First-principles data

| Crystal | Symmetry | System | Functional | Remark | Result |
|---|---|---|---|---|---|
| ZrPt7 | Fm-3m | - | LDA | - | calculated band gap 0.00 eV |
| Cs2WS4 | Pnma | - | r²SCAN+rVV10 and r²SCAN | - | electron Frohlich coupling 3.81; electron polaron binding 63 meV; electron polaron mass 3.3 m_e; hole Frohlich coupling 4.84; hole polaron binding 81 meV; mean longitudinal polar phonon 16 meV |
| Zn2NiSeO6 | C2/c | - | r²SCAN+U | - | energy above hull 35 meV/atom; density 5.75 g/cm³ |
| (100)-oriented B20 manganese monosilicide surface | P213 | - | r²SCAN | on (100), O next to Mn, H to Si | energy of H2O's fragments side by side in r2SCAN -0.43 eV |
| Na2ThAs2 | P-3m1 | - | LC-ωPBE | - | lowest optical phonon at the zone centre (negative if imaginary) 105.7 cm⁻¹ |
| CuGaGeTe4 | I-4 | neutral Te vacancy, Te-rich | r²SCAN | - | formation energy 1.76 eV |
| BiSc6Se5 | C2/m | - | r²SCAN | - | interband ε2 (0.5 eV) 55; interband ε2 (0.75 eV) 27; interband ε2 (1 eV) 11; interband ε2 (1.25 eV) 6.6; interband ε2 (1.5 eV) 5.1; interband ε2 (2 eV) 4.1 |
| ScRh2Ge | P4/mmm | - | r²SCAN | - | states at the Fermi level 0.35 per eV per atom |
| Ni3P2 | P-4m2 | +3% strain applied along the [100] axis | optB88-vdW | - | density of states within about 0.2 eV of the Fermi level 0.748 states/eV per atom |
| (110)-oriented Bi3AuO6 surface | P2/m | top layer O, then O and O, from the bulk band edges | HSE06 | - | surface ionization energy 6.11 eV |
| TiGe | P213 | - | HISS | - | lowest optical phonon at the zone centre (negative if imaginary) -32.61 cm⁻¹ |
| Sr4Ti5Si4O22 | C2/m | - | r²SCAN | - | electronic permittivity 3.99; ionic permittivity 16.7; refractive index 2.00; birefringence 0.192; reflectance below the gap 0.111; electronic polarisability 50.8 Å³ per formula unit |